DFT results

Rb(H2SeO3)(HSeO3) (P212121); PBE; conventional cell volume: 733.9 Å³; number of formula units Z: 4
Cd2SeS (#115); r²SCAN+rVV10; cell volume (4 atoms): 106.6 Å³
Eu3Pt4Al4 (#63); PBE+U; unit-cell volume: 979.0 Å³; number of formula units Z: 4
Fe4MnCo2Pt (#123); PET-OMat-S (machine-learned potential); volume of the conventional unit cell (Z = 1): 97.32 Å³; volume per atom: 12.17 Å³
Ga2B2N3As (#160); PBEsol; cell volume (hexagonal axes, Z = 3): 255.1 Å³
AcTa2O6 (Cmcm); r²SCAN+rVV10; unit cell volume: 507.6 Å³; number of atoms in the cell: 36
Ba4MnSb4 (#137); r²SCAN+rVV10; conventional cell volume: 713.0 Å³; number of atoms in the cell: 18
Ir3Rh3TiAl (#69); r2SCAN; volume of the conventional unit cell (Z = 8): 895.4 Å³
CuAgGa4As2Te4 (#21); r2SCAN; unit-cell volume (Z = 2): 643.0 Å³
Ca3Ir7B2 (#166); r2SCAN; unit cell volume (hexagonal axes): 563.8 Å³; number of atoms in the cell: 36; volume per atom: 15.66 Å³
In2Ga2PAs3 (F-43m); r2SCAN; unit-cell volume: 1596 Å³; number of formula units Z: 8
Fe2MnSi (Fm-3m); r²SCAN+D4; unit-cell volume (16 atoms): 171.4 Å³; volume per atom: 10.71 Å³
LaSBr (#14); r²SCAN+D4; volume of the unit cell: 356.3 Å³; number of formula units Z: 4
Ag3BiCl6 (R-3); optB86b-vdW; unit cell volume (hexagonal axes, 30 atoms): 771.0 Å³
Ni4PtB3 (#140); r2SCAN; conventional cell volume: 296.6 Å³; number of atoms in the cell: 32; volume per atom: 9.270 Å³
cubic CdTe; PBE; unit cell volume (8 atoms): 291.2 Å³
Cs2NaBiCl6 (Fm-3m); PET-OMat-S (machine-learned potential); unit cell volume: 1352 Å³; number of formula units Z: 4; volume per atom: 33.80 Å³
Cu4OSe (#215); r²SCAN+D4; conventional cell volume (Z = 1): 102.3 Å³
Cd2Sb3I (#15); r²SCAN+rVV10; cell volume V: 790.6 Å³; number of formula units Z: 4; volume per atom: 32.94 Å³
Al4SnSiSe2 (#82); r²SCAN-L; cell volume: 399.9 Å³; number of atoms in the cell: 16; volume per atom: 24.99 Å³
Ga2Bi2Te3 (#166); PBE+D3(BJ); volume of the conventional unit cell (hexagonal axes, Z = 3): 588.5 Å³
NdPa4O10 (#166); r2SCAN; cell volume V (hexagonal axes): 615.6 Å³; number of atoms in the cell: 45
SrNi5Ge2Si (#63); r2SCAN; cell volume V: 526.7 Å³; number of atoms in the cell: 36
CsBiS2 (R3m); PET-OMAD-S (machine-learned potential); unit cell volume (hexagonal axes, 12 atoms): 355.2 Å³